Calculated properties

* hexagonal ZrB2(10-11)/cubic ZnSe2(110) stack: r²SCAN+rVV10 (remark: this method failed a lab check: work of separation) ideal work of separation 2.09 J/m^2